Computed values

With optB86b-vdW, we obtain for rhombohedral Sn₃Te₄ in R3̄m, rhombohedral a net moment of 0.00 μB per atom.
With r²SCAN, we obtain for monoclinic B₄C in Cm, monoclinic a net moment of 0.00 μB per atom.
With r²SCAN, we obtain for NiInGe in C2/m a net moment of 0.00 μB per atom.
With r²SCAN, we obtain for tetragonal SmHO in P4/nmm, tetragonal (remark: 4f moments left out) a net moment of 0.00 μB per atom.
Calculations on Mg3CdSe4 in P-43m with r²SCAN+rVV10 yield a net moment of 0.00 μB per atom.
With r²SCAN, we obtain for bcc Fe in Im3̄m, cubic (ε_biax = +2% in the (110) plane) a net moment of 2.66 μB per atom. When unstrained Fe (bcc, Im-3m) is measured, the saturation moment per atom is 2.2 μB.
With r²SCAN, we obtain for rhombohedral Ir₂O₃F in R3̄m, rhombohedral (remark: the magnetic order is undecided) a net moment of 0.07 μB per atom.
Calculations on triclinic In₃₁MoSe₄₀S₈ in P1, triclinic with r²SCAN+rVV10 (remark: the magnetic order is undecided) yield a net moment of 0.04 μB per atom.
Calculations on rhombohedral La₄Ag₂ZnAl in R3̄m, rhombohedral with r²SCAN yield a net moment of 0.10 μB per atom.
Calculations on orthorhombic Ni₂PdO₄ in Cmmm, orthorhombic with HSE (remark: not the ground state) yield a net moment of 0.57 μB per atom.
With r²SCAN, we obtain for tetragonal MgZnBe₆O₈ in I4̄m2, tetragonal a net moment of 0.00 μB per atom.
With rVV10, we obtain for orthorhombic NbMo₂In₉ in Fmmm, orthorhombic a net moment of 0.14 μB per atom.
With HSE, we obtain for Lu6CdSnO12 in C2/c a net moment of 0.00 μB per atom.
Calculations on orthorhombic CuCo in Pmma, orthorhombic with r²SCAN+SOC yield a net moment of 0.92 μB per atom.
Calculations on Ti8TaTlSi2C6 in P-3m1 with r²SCAN yield a net moment of 0.00 μB per atom.
With r²SCAN, we obtain for tetragonal MnSb₂ in I4/mcm, tetragonal a net moment of 0.00 μB per atom.
With r²SCAN, we obtain for tetragonal YMn₂Si₂ in I4/mmm, tetragonal a net moment of 0.00 μB per atom.
Calculations on tetragonal Li₄Ho₅Ni₄Ge₆ in P4/mbm, tetragonal with r²SCAN (remark: 4f moments left out) yield a net moment of 0.00 μB per atom.
With r²SCAN+U, we obtain for Mn(SO4)F in P-1 a net moment of 0.57 μB per atom.
With PBEsol+U, we obtain for tetragonal FeCuC₅N₆O in I4mm, tetragonal a net moment of 0.07 μB per atom.
With r²SCAN+rVV10, we obtain for rhombohedral Pb₃Bi₂Te₆ in R3̄m, rhombohedral a net moment of 0.00 μB per atom.
Calculations on trigonal CsSnVBr₆ in P312, trigonal with r²SCAN+U+rVV10 yield a net moment of 0.00 μB per atom.
With r²SCAN, we obtain for rhombohedral Rb₆SiF₁₂ in R3̄, rhombohedral a net moment of 0.11 μB per atom.
Calculations on hexagonal Sc₃GaO in P6₃/mmc, hexagonal with r²SCAN yield a net moment of 0.26 μB per atom.
Calculations on triclinic K₂TlTiCl₆ in P1̄, triclinic with r²SCAN+U+rVV10 yield a net moment of 0.10 μB per atom.
Calculations on trigonal MoReOsC in P3m1, trigonal with r²SCAN yield a net moment of 0.00 μB per atom.
With rev-vdW-DF2, we obtain for trigonal MgHfSb₂F₁₂ in P3, trigonal a net moment of 0.00 μB per atom.
With r²SCAN+U, we obtain for tetragonal Sr₂CrO₃Cl in P4/nmm, tetragonal a net moment of 0.00 μB per atom.
With r²SCAN+rVV10, we obtain for trigonal CsY₂Te₃ in P3̄m1, trigonal a net moment of 0.00 μB per atom.
Calculations on BaIrGeO6 in P312 (-1% biaxial strain in the (0001) plane) with vdW-DF-C09 yield a net moment of 0.17 μB per atom.
With HSE06+D3, we obtain for tetragonal In₂SiTe in I4̄2d, tetragonal a net moment of 0.00 μB per atom.
Calculations on monoclinic K₂NaPuBr₆ in P2₁/c, monoclinic with r²SCAN+U yield a net moment of 0.50 μB per atom.